{"formula": "Ta3V2CN4", "sg": "P-6m2", "xc": "r²SCAN-L", "unit-cell volume [Å³]": 101.9, "number of atoms in the cell": 10}
{"formula": "Mo2AsTe4", "sg": "P-3m1, no. 164", "xc": "r²SCAN+rVV10", "conventional cell volume [Å³]": 359.0, "number of atoms in the cell": 14}
{"formula": "FeNiRh4S8 (iron nickel rhodium sulfide)", "sg": "F-43m, no. 216", "xc": "DFT-PBEsol", "unit cell volume [Å³]": 865.3, "number of atoms in the cell": 56}
{"formula": "Hf2N2O", "sg": "Cmc2_1, no. 36", "xc": "DFT-PBEsol", "unit cell volume [Å³]": 397.3, "number of formula units Z": 4}